First-principles data

Compound & Space group & Method & Theoretical DD-RSH-CAM band gap [eV] \\
\hline
Cs2LiCuTe2 & Pccm & DD-RSH-CAM & 2.62 \\